Crystal	Symmetry	System	Method	Remark	Result	lab value
Bi3La4Sr2O2	I4/mmm	-	r2SCAN+rVV10	-	E above hull 42 meV/atom; cohesion energy 4.98 eV atom⁻¹; N(EF) 0.30 per eV per atom; bare linear specific-heat coefficient γb 7.7 mJ/(mol K²); density 7.07 g/cm^3; spin-orbit-corrected formation energy per atom -1.855 eV atom⁻¹	-
IrVO5	C2/c	-	r2SCAN	-	E above hull 65 meV/atom; cohesion energy 5.30 eV atom⁻¹; N(EF) 0.11 per eV per atom; bare linear specific-heat coefficient γb 1.82 mJ/(mol K²); density 5.85 g/cm^3; spin-orbit-corrected formation energy per atom -1.604 eV atom⁻¹	-
NiFe2Mn	I4/mmm	-	PBEsol+DMFT	-	Sommerfeld coefficient γ 60.72 mJ/(mol K²)	-
Ba2S3	I4_1md	-	a learned potential, harmonic, on a structure that the potential relaxed and DFT didn't	-	upper edge divided by lower edge of the lowest-frequency gap in the phonon spectrum computed with a machine-learning force field (1 without a gap) 1.03; EZP (ML potential) 29.4 meV/atom; vibrational contribution to the entropy at T = 298 K (ML potential) 189.0 J/(mol K)	-
La5AlSe4	I4/m	-	r2SCAN+rVV10	-	E above hull 34 meV/atom; cohesion energy 5.45 eV atom⁻¹; N(EF) 0.41 per eV per atom; bare linear specific-heat coefficient γb 9.6 mJ/(mol K²); density 5.91 g/cm^3	-
AlPd3Li	Cmcm	-	r2SCAN	-	E above hull 0.0 meV/atom; cohesion energy 4.20 eV atom⁻¹; N(EF) 0.25 per eV per atom; bare linear specific-heat coefficient γb 2.95 mJ/(mol K²); density 8.59 g/cm^3	-
ZnZr3O	Cmcm	-	r2SCAN, harmonic	-	r2SCAN first phonon gap ω_top/ω_bottom (no gap = 1) 1.57; zero-point energy (r2SCAN) 38.8 meV/atom; r2SCAN vibrational entropy at 298 K 145.0 J/(mol K)	-
Al5Ni3Ti	Imm2	-	PBEsol+DMFT	-	Sommerfeld coefficient γ 12.555 mJ/(mol K²)	-
MnZr2Mg	P4/mmm	-	r2SCAN	-	E above hull 67 meV/atom; cohesion energy 4.09 eV atom⁻¹; N(EF) 0.67 per eV per atom; bare linear specific-heat coefficient γb 6.28 mJ/(mol K²); density 5.19 g/cm^3	-
C3H3F3NNaO3S	Pnma	-	r2SCAN+rVV10	-	vibrational entropy S_vib at T = 50 K 45 J/(mol K); vibrational entropy S_vib at T = 100 K 108 J/(mol K); vibrational entropy S_vib at T = 200 K 212 J/(mol K); vibrational entropy S_vib at T = 298 K 290 J/(mol K); vibrational entropy S_vib at T = 600 K 464 J/(mol K); vibrational entropy S_vib at T = 1000 K 620 J/(mol K)	-
Bi2Pd3As2	P2_1/c	-	r2SCAN	-	E above hull 91 meV/atom; cohesion energy 3.46 eV atom⁻¹; N(EF) 0.50 per eV per atom; bare linear specific-heat coefficient γb 8.19 mJ/(mol K²); density 9.77 g/cm^3; spin-orbit-corrected formation energy per atom -0.204 eV atom⁻¹	-
Ba2HOAt	C2/m	-	r2SCAN+rVV10	-	vibrational entropy S_vib at T = 50 K 40.0 J/(mol K); vibrational entropy S_vib at T = 100 K 84.0 J/(mol K); vibrational entropy S_vib at T = 200 K 142.0 J/(mol K); vibrational entropy S_vib at T = 298 K 181.5 J/(mol K); vibrational entropy S_vib at T = 600 K 259.0 J/(mol K); vibrational entropy S_vib at T = 1000 K 320.0 J/(mol K)	-
amorphous Ge48In13Se27Te12	-	-	r2SCAN+rVV10	a learned potential made the glass	phonon contribution to the entropy at 300 K 4.93 k_B per atom; zero-point energy 25.4 meV/atom	-
GaHgZnV	Pmmm	-	PBEsol+DMFT	-	Sommerfeld coefficient γ 13.852 mJ/(mol K²)	-
Ti3Am2O8	C2/m	-	r2SCAN+U	-	E above hull 26 meV/atom; N(EF) 0.18 per eV per atom; bare linear specific-heat coefficient γb 5.5 mJ/(mol K²); density 7.41 g/cm^3; spin-orbit-corrected formation energy per atom -3.321 eV atom⁻¹	-
BiLaBa	I4/mmm	-	r2SCAN+rVV10	-	E above hull 24 meV/atom; cohesion energy 3.96 eV atom⁻¹; N(EF) 0.87 per eV per atom; bare linear specific-heat coefficient γb 6.15 mJ/(mol K²); density 6.81 g/cm^3; spin-orbit-corrected formation energy per atom -0.946 eV atom⁻¹	-
Cu3MoTi4	P4/mmm	under uniaxial strain of -2.4% in the [100] direction	PBEsol+DMFT	-	Sommerfeld coefficient γ 45.544 mJ/(mol K²)	-
L12 Ir3Nb	-	-	PET-OMAD-S (machine-learned potential)	-	lowest optical-branch frequency at the BZ center (negative for an imaginary mode) 136.0 cm^-1; average linear thermal expansion coefficient at 300 K 6.030 ppm/°C; thermodynamic Grüneisen parameter γth at 300 K 2.039; constant-pressure heat capacity at 300 K 96.24 J/(mol K); standard entropy at 298.15 K 135.40 J/(mol K)	-
Y3Sc3IrSi2	P-62m	-	r2SCAN	-	E above hull 0.0 meV/atom; cohesion energy 5.32 eV atom⁻¹; N(EF) 0.68 per eV per atom; bare linear specific-heat coefficient γb 14.49 mJ/(mol K²); density 5.31 g/cm^3; spin-orbit-corrected formation energy per atom -0.778 eV atom⁻¹	-
NbV3	P4/mmm	same cell size and shape as V3W	PBEsol+DMFT	-	Sommerfeld coefficient γ 21.348 mJ/(mol K²)	unstrained Nb0.25V0.75 (alloy, Im-3m): Sommerfeld coefficient = 8.8 mJ/(mol K²)
NiPSiO	Pmc2_1	same cell size and shape as MnPSiO	PBEsol+DMFT	-	Sommerfeld coefficient γ 27.100 mJ/(mol K²)	-
C8H20Cu3N2O14P4	P-1	-	r2SCAN+rVV10	-	vibrational entropy S_vib at T = 50 K 46 J/(mol K); vibrational entropy S_vib at T = 100 K 148 J/(mol K); vibrational entropy S_vib at T = 200 K 362 J/(mol K); vibrational entropy S_vib at T = 298 K 551 J/(mol K); vibrational entropy S_vib at T = 600 K 1035 J/(mol K); vibrational entropy S_vib at T = 1000 K 1510 J/(mol K)	-
beta-V2Cu2O7	C2/c	-	r2SCAN, quasi-harmonic to first order, at constant pressure, with the electrons' part, if any	-	r2SCAN isobaric heat capacity at 300 K 204 J/(mol K)	-
Ga2RhSc2	P4/mbm	-	r2SCAN	-	E above hull 82 meV/atom; cohesion energy 4.62 eV atom⁻¹; N(EF) 0.48 per eV per atom; bare linear specific-heat coefficient γb 5.60 mJ/(mol K²); density 6.28 g/cm^3	-
Ca2Cu3O5	Cmmm	-	PBEsol+DMFT	-	Sommerfeld coefficient γ 10.92 mJ/(mol K²)	-
WScC2	P6_3/mmc	-	r2SCAN	-	E above hull 19 meV/atom; cohesion energy 7.26 eV atom⁻¹; N(EF) 0.74 per eV per atom; bare linear specific-heat coefficient γb 6.96 mJ/(mol K²); density 9.48 g/cm^3; spin-orbit-corrected formation energy per atom -0.442 eV atom⁻¹	-
BiIn3Zr12	Pmmm	-	r2SCAN	-	E above hull 25 meV/atom; cohesion energy 5.14 eV atom⁻¹; N(EF) 0.95 per eV per atom; bare linear specific-heat coefficient γb 35.7 mJ/(mol K²); density 7.55 g/cm^3; spin-orbit-corrected formation energy per atom -0.273 eV atom⁻¹	-
full-Heusler MnCo2Si	-	-	r2SCAN	-	E above hull 0.0 meV/atom; cohesion energy 4.83 eV atom⁻¹; N(EF) 0.28 per eV per atom; bare linear specific-heat coefficient γb 2.60 mJ/(mol K²); density 7.66 g/cm^3	-
PdNi2Ge2	Pm	-	r2SCAN	-	E above hull 92 meV/atom; cohesion energy 4.51 eV atom⁻¹; N(EF) 0.43 per eV per atom; bare linear specific-heat coefficient γb 5.00 mJ/(mol K²); density 9.16 g/cm^3	-
NiRh2Ir	C2/m	-	r2SCAN	-	E above hull 30 meV/atom; cohesion energy 5.65 eV atom⁻¹; N(EF) 0.94 per eV per atom; bare linear specific-heat coefficient γb 8.84 mJ/(mol K²); density 14.42 g/cm^3; spin-orbit-corrected formation energy per atom 0.004 eV atom⁻¹	-
Cu2KFr2Cl6	C2/m	-	r2SCAN+rVV10	-	E above hull 40 meV/atom; N(EF) 0.67 per eV per atom; bare linear specific-heat coefficient γb 17.4 mJ/(mol K²); density 3.94 g/cm^3; spin-orbit-corrected formation energy per atom -1.574 eV atom⁻¹	-
ZnCuY2As2O2	P-4m2	-	r2SCAN	-	E above hull 13 meV/atom; cohesion energy 5.10 eV atom⁻¹; N(EF) 0.17 per eV per atom; bare linear specific-heat coefficient γb 3.20 mJ/(mol K²); density 6.03 g/cm^3	-